{"compound": "TlAsTe₂", "space_group": "R3m, no. 160", "method": "DFT-PBEsol", "lowest optical phonon at the zone centre (negative if imaginary) [cm⁻¹]": 46.51}
{"compound": "InAl₂B₂N₅", "space_group": "Imm2, no. 44", "system": "ε = +3% along [001], all other strain components zero", "method": "MACE-MPA-0+D3(BJ) (machine-learned potential)", "lowest optical phonon at the zone centre (negative if imaginary) [cm⁻¹]": 116.6}